Computed values

CdAl3SiN5 (P21)
functional: r²SCAN+rVV10
conventional cell volume: 437.6 Å³
number of formula units Z: 4

yttrium zirconium nitride YZr3N4 (R-3m)
functional: r²SCAN
cell volume (hexagonal axes, Z = 3): 302.2 Å³

Ta-Cu-Al compound Ta2CuAl3 (R-3m)
functional: r²SCAN+SOC
unit cell volume (hexagonal axes, Z = 3): 267.1 Å³

C2N2Te2 (P212121)
functional: r²SCAN+D3(BJ)
unit cell volume: 559.6 Å³
number of formula units Z: 4

Mg-Ti compound Mg2Ti (P-3m1)
functional: r²SCAN
unit cell volume (6 atoms): 122.4 Å³

barium strontium titanium oxide BaSrTi2O6 (I4mm)
functional: PET-OMat-S (machine-learned potential)
unit cell volume (20 atoms): 258.6 Å³

BaSr2NiO4 (C2/c)
functional: MACE-MPA-0+D3(BJ) (machine-learned potential)
cell volume V: 532.2 Å³
number of formula units Z: 4

Ca2Au2PSb (P3m1)
functional: PBEsol
unit cell volume (6 atoms): 134.1 Å³

Li2CdSnS3Se (Cm)
functional: PBEsol+D3
unit cell volume: 357.7 Å³
number of formula units Z: 2

indium aluminum phosphide InAl3P4 (Amm2)
functional: WC
unit cell volume: 351.2 Å³
number of formula units Z: 2
volume per atom: 21.95 Å³

Ta-Al-Cu compound TaAlCu4 (F-43m)
functional: SevenNet-l3i5 (machine-learned potential)
unit cell volume (Z = 4): 319.0 Å³

HfSiO4 (Cmmm)
functional: PBEsol
unit-cell volume: 122.9 Å³
number of atoms in the cell: 12

MnCoHfSi2 (I-4m2)
functional: MACE-MPA-0 (machine-learned potential)
remark: doubtful: it relaxed to a cell whose proportions differ from the given one's by over 8%
volume of the unit cell: 139.4 Å³
number of formula units Z: 2
volume per atom: 13.94 Å³

MgAl4 (P-1)
functional: PET-OMAD-S (machine-learned potential)
remark: doubtful
cell volume V: 86.29 Å³
number of atoms in the cell: 5

cesium copper sulfide CsCu3S2 (P-3m1)
functional: r²SCAN+rVV10
cell volume V: 157.3 Å³
number of atoms in the cell: 6

GdFeNi3B (P6/mmm)
functional: PBE+U
volume of the conventional unit cell: 153.4 Å³
number of formula units Z: 2